LaCr7V6O18 [R3, #146] by hybrid DFT (HSE06) → unit cell volume (hexagonal axes, Z = 3) 984.0 Å³